Calculated properties

According to r2SCAN meta-GGA, Au2RuO5 in P21/c, #14 has a conventional cell volume (32 atoms) of 383.0 Å³.